Calculated properties

## Bi2ReZr6 in P-62m
isotropic Eliashberg theory in PBEsol, with spin-orbit coupling results
superconducting transition temperature from isotropic Eliashberg theory including spin-orbit coupling: 5.0 K